Simulation summary

With r²SCAN, we obtain for tetragonal Ga<sub>2</sub>SeSi (space group I-42d) a unit cell volume (16 atoms) of 370.4 Å³. With r²SCAN, we obtain for Th2MnFeCo2Si4 (space group P-4m2) a volume of the unit cell of 164.3 Å³ and a number of formula units Z of 1. Calculations on CS2 (space group P63/mmc) with rVV10 yield a unit-cell volume (Z = 2) of 86.47 Å³. With r2SCAN+rVV10, we obtain for rhombohedral Mo<sub>2</sub>PTe<sub>2</sub> (space group R-3m) a unit cell volume (hexagonal axes) of 335.6 Å³ and a number of atoms in the cell of 15. With HISS, we obtain for hexagonal Ag-Zn compound AgZn<sub>5</sub> (space group P-62m) a volume of the conventional unit cell (6 atoms) of 89.71 Å³ and a volume per atom of 14.95 Å³. With BEEF-vdW, we obtain for Np (space group Im-3m) a unit-cell volume (2 atoms) of 35.78 Å³. With PBEsol, we obtain for Mg2LaGdSc4Pt4 (space group C2/m) a unit cell volume (24 atoms) of 494.7 Å³. Calculations on hexagonal B<sub>2</sub>S<sub>2</sub>Ti<sub>3</sub> (space group P-6m2) with r²SCAN yield a volume of the unit cell (Z = 1) of 83.65 Å³ and a volume per atom of 11.95 Å³. Calculations on Zr2NbTiSi4 (space group Pm) with MACE-MPA-0 (machine-learned potential) yield a cell volume V of 131.4 Å³, a number of formula units Z of 1 and a volume per atom of 16.43 Å³. With r²SCAN, we obtain for BaY5O8 (space group Pmn21) a unit cell volume (28 atoms) of 405.4 Å³ and a volume per atom of 14.48 Å³. Calculations on In4Te2SeS (space group P3m1) with PBE+D3 yield a cell volume (8 atoms) of 260.7 Å³. With SevenNet-l3i5 (machine-learned potential), we obtain for Ag3PSe4 (space group P-43m) a cell volume V of 209.4 Å³, a number of atoms in the cell of 8 and a volume per atom of 26.17 Å³. With GAM, we obtain for TiTaCu (space group P4/nmm) a volume of the unit cell of 96.32 Å³, a number of formula units Z of 2 and a volume per atom of 16.05 Å³. With PET-OMat-S (machine-learned potential), we obtain for Ni4SiGe3 (space group P21/m) a volume of the conventional unit cell of 212.3 Å³ and a number of formula units Z of 2. With r²SCAN, we obtain for BaAg2CuF8 (space group I-4) a volume of the conventional unit cell of 334.6 Å³ and a number of formula units Z of 2. Calculations on Ti2SnSe6 (space group C2/m) with BEEF-vdW yield a unit cell volume (18 atoms) of 481.6 Å³ and a volume per atom of 26.76 Å³. Calculations on TiGeSi (space group Fdd2) with r²SCAN yield a unit cell volume (24 atoms) of 357.2 Å³. Calculations on KInTe2 (space group R-3m) with r2SCAN+rVV10 yield a cell volume V (hexagonal axes, 12 atoms) of 401.0 Å³. With HSE06, we obtain for rhombohedral barium zirconium oxide BaZrO<sub>3</sub> (space group R-3c) a unit cell volume (hexagonal axes, Z = 6) of 442.2 Å³. Calculations on orthorhombic Ti-Ta-Mo compound TiTa<sub>6</sub>Mo<sub>5</sub> (space group Cmmm) with r2SCAN+rVV10 yield a unit cell volume of 398.4 Å³ and a number of atoms in the cell of 24. Calculations on hexagonal cesium mercury antimonide CsHgSb (space group P6<sub>3</sub>/mmc) with r²SCAN yield a unit cell volume of 244.3 Å³ and a number of atoms in the cell of 6. With PBEsol, we obtain for half-Heusler PdSbSc a cell volume V (Z = 4) of 248.6 Å³. Calculations on Zn4Te3S (space group P-43m) with MACE-MPA-0+D3(BJ) (machine-learned potential) yield a cell volume of 209.0 Å³ and a number of formula units Z of 1. Calculations on trigonal titanium tungsten carbide TiWC (space group P3m1) with PBE yield a volume of the conventional unit cell (Z = 1) of 37.88 Å³. With r²SCAN, we obtain for hexagonal sodium vanadium oxide NaV<sub>3</sub>O<sub>6</sub> (space group P-6) a volume of the unit cell of 206.0 Å³, a number of atoms in the cell of 20 and a volume per atom of 10.30 Å³. With r2SCAN+D3(BJ), we obtain for B3 AlAs a conventional cell volume of 181.1 Å³ and a number of formula units Z of 4. With r²SCAN, we obtain for trigonal scandium zirconium indium nitride Sc<sub>3</sub>ZrIn<sub>2</sub>N<sub>2</sub> (space group P3m1) a volume of the unit cell (Z = 1) of 137.8 Å³. With LDA, we obtain for rhombohedral F<sub>6</sub>SbTl (space group R-3) a unit-cell volume (hexagonal axes) of 342.1 Å³ and a number of atoms in the cell of 24. With r²SCAN, we obtain for zinc-blende AsGa a volume of the unit cell of 183.2 Å³ and a number of formula units Z of 4. Calculations on orthorhombic AsGa<sub>3</sub>S<sub>2</sub> (space group Immm) with MS-PBEl yield a unit cell volume (Z = 2) of 219.1 Å³. With LDA, we obtain for monoclinic Na<sub>4</sub>S<sub>5</sub>Se (space group Cm) a unit cell volume of 400.9 Å³ and a number of formula units Z of 2. Calculations on CsCl-type RuSi (space group Pm-3m) with PBE yield a unit cell volume (2 atoms) of 25.32 Å³.